Crystal, Symmetry, Method, Average volume per atom [Å3/atom]
ordered NaLiPS₃, No. 12, r²SCAN, 21.2
Sn₄Cu₄Hf₃, No. 121, r²SCAN, 20.8